{"compound": "hexagonal MgNb2B6", "space_group": "No. 191", "method": "HSEsol", "lowest zone-center optical phonon frequency (negative if imaginary) [1/cm]": 253.7}